We ran r²SCAN+rVV10 on monoclinic CsAsSe3 (space group P21) and found that its mean Bader charge (Cs) is 0.80 e, its mean Bader charge (As) is 0.43 e and its mean Bader charge (Se) is -0.41 e.
We ran r²SCAN+U on monoclinic MgMn3TiO8 (space group C2/m) and found that its energy above hull is 102 meV/atom and its density is 3.98 g/cm³.
We ran r²SCAN+U and HSE06 on cubic FeF3 (iron(III) fluoride) (space group Pm-3m) and found that its strongest infrared line is 521 cm-1, its strongest infrared line's intensity is 1385 km/mol, its total infrared intensity is 1959 km/mol and its highest polar longitudinal frequency is 685 cm-1.
We ran HSEsol+SOC on Sc4BiTe3 (space group Cmmm) and found that its density of states within about 0.4 eV of the Fermi level is 0.508 states/eV per atom.
When triclinic CdBrCl2 (space group P-1) is calculated with r²SCAN+rVV10, the energy above hull is 49 meV/atom, the cohesive energy is 2.38 eV/atom and the density is 3.77 g/cm³.
When a Sm(Rb) center in rhombohedral RbSmO2 (space group R-3m) (in the growth that favours it most) is calculated with r²SCAN with HSE06 band edges (remark: further charges may be stable), the formation energy with Fermi level at valence band top (charge +2) is -4.96 eV and the formation energy with Fermi level at valence band top (charge +1) is -0.75 eV.
We ran r²SCAN+rVV10 on monoclinic As2TeS2 (space group P21/c) and found that its volume is 25.9 Å³ per atom.
When La2Fe2Si2C (space group C2/m) is calculated with DFT-r2SCAN, the elastic constant (C46) is 6.4 GPa.
When Al on Ge(001) is calculated with DFT-r2SCAN, the interface energy is 0.821 J/m².
We ran DFT-r2SCAN on the (11-1) surface of Ca4LaBiTa2O12 (space group P1) and found that its surface energy is 1.20 J/m².
We ran r²SCAN+rVV10 on Ba2GaGeP (space group P21/m) and found that its electron mass (along b) is 0.31 m_e, its electron mass (at 10° from [101]) is 0.40 m_e and its electron mass (at 4° from [10−1]) is 1.7 m_e.
We ran DFT-r2SCAN on monoclinic Ti3MnB4 (space group Pm) and found that its bulk modulus is 191 GPa.
We ran DFT-r2SCAN on Ca2ScAu4Ga3 (space group P-4m2) and found that its plasma frequency is 4.01 eV, its rms Fermi velocity is 5.15 ×10⁵ m/s, its resistivity times mean free path is 16.9 ×10⁻¹⁶ Ω m², its lowest plasma frequency is 3.00 eV, its highest plasma frequency is 4.43 eV and its resistivity times mean free path along best axis is 14.0 ×10⁻¹⁶ Ω m².
We ran MS-PBEl on CdYCu4 (space group F-43m) and found that its formation energy is -0.27 eV per atom.
When orthorhombic AgCrGeS3 (space group Cmcm) is calculated with DFT-r2SCAN, the elastic constant (C11) is 113 GPa, the elastic constant (C12) is 30.7 GPa, the elastic constant (C13) is 29.2 GPa, the elastic constant (C22) is 57.8 GPa, the elastic constant (C23) is 58.0 GPa and the elastic constant (C33) is 157 GPa.
We ran DFT-r2SCAN on monoclinic Er2OS2 (space group P21/c) (at 600 K) and found that its median free path (heat carriers) is 20 nm, its median speed (heat carriers) is 2.2 km/s and its median lifetime (heat carriers) is 7.9 ps.